HSE06 run on Na₃TlFe₂O₆ (sodium thallium iron oxide) (C2/m, no. 12) (remark: without scattering by spins) finished: κ_ph(300 K) along a from HSE06 Boltzmann transport calculations = 3.96 W/(m K), lattice thermal conductivity along the b axis at 300 K from the Boltzmann transport equation with HSE06 = 3.76 W/(m K), lattice thermal conductivity along the c axis at 300 K (BTE, HSE06) = 2.96 W/(m K), isotopically pure mean κ_L at 300 K (HSE06, BTE) = 3.51 W/(m K), maximum directional lattice thermal conductivity κ_lat at T = 300 K (BTE with HSE06 force constants) = 3.96 W/(m K)
r2SCAN+rVV10 run on amorphous SnGeSe (atomic ratio Sn:Ge:Se = 5:38:57) (remark: a learned potential made the glass; this method failed its lab check; its conductivities tend to be low) finished: k_AF (T = 300 K) = 0.181 W/(m K), thermal diffusivity κ/(ρc) at 300 K = 0.128 mm²/s
r2SCAN+rVV10 run on C9H11NO3S (P21/m) finished: average QTAIM charge of C = 0.40 e, average QTAIM charge of H = 0.10 e, average QTAIM charge of O = -1.17 e, average QTAIM charge of N = -1.28 e, average QTAIM charge of S = 0.06 e
PBEsol run on Na₂ScBiSe₂S₂ (P2/m, no. 10), biaxial ε_∥ = +1.5%, (001) plane (remark: doubtful) finished: effective mass of electrons = 0.76 m_0
r2SCAN shifted to the HSE06 gap run on YScV₂O₈ (yttrium scandium vanadium oxide) (I-4m2, no. 119) finished: direct absorption edge (α = 1 μm⁻¹) = 4.70 eV, theoretical energy difference ΔE (absorption onset minus band gap) = 0.40 eV, direct absorption edge (α = 10 μm⁻¹) = 5.12 eV, direct contribution to the absorption coefficient at 589 nm = 0.00 per μm, limiting efficiency of a 0.5-micrometre-thick solar cell based on the direct absorption spectrum = 0.0 %
RS-DDH run on Li2HgSiS3Se (Cm) finished: theoretical minimum direct band gap = 3.115 eV
PBEsol run on CaAsN (P2₁/m, no. 11) finished: lattice constant a = 4.998 Å, b lattice parameter = 3.923 Å, lattice parameter c = 5.543 Å, mass density = 3.975 g/cm3, mean distance to the closest neighbouring atom = 1.982 Å, lattice angle β of the conventional cell = 97.35 deg
LDA run on Co2Pd2Ni3 (Cm) finished: theoretical E_g = 0.0 eV
HSE06 + spin-orbit coupling run on Ag₅VS₄F₂ (Amm2, no. 38) finished: intrinsic σ/τ along the a axis at 600 K = 0.00026 ×10¹⁸ per Ω m s, intrinsic σ/τ along the a axis at 900 K = 0.014 ×10¹⁸ per Ω m s, relaxation-time-normalized electrical conductivity of the undoped crystal parallel to the b axis at 600 K = 0.00026 ×10¹⁸ per Ω m s, relaxation-time-normalized electrical conductivity of the undoped crystal parallel to the b axis at 900 K = 0.018 ×10¹⁸ per Ω m s, conductivity-to-relaxation-time ratio (undoped, c direction, 600 K) = 0.00023 ×10¹⁸ per Ω m s, conductivity-to-relaxation-time ratio (undoped, c direction, 900 K) = 0.015 ×10¹⁸ per Ω m s
r2SCAN+rVV10 run on BaTe5 (Cmmm) finished: reflectivity for light of wavelength 450 nm = 62 %, reflectivity for light of wavelength 550 nm = 65 %, reflectivity for light of wavelength 633 nm = 67 %, reflectivity for light of wavelength 650 nm = 67 %
HSE06 run on Lu₂Ge₂O₇ (C2/m, no. 12) finished: theoretical widest gap in the density of states around E_F = 5.739 eV, theoretical ε(lowest unoccupied) − ε(highest occupied) = 5.739 eV
r²SCAN run on intermetallic Sc₂Mg₂InGa (P-6m2, no. 187) finished: width of the hyperbolic region = 0.00 eV, mean imaginary part of the interband dielectric function from 800 to 2500 nm = 32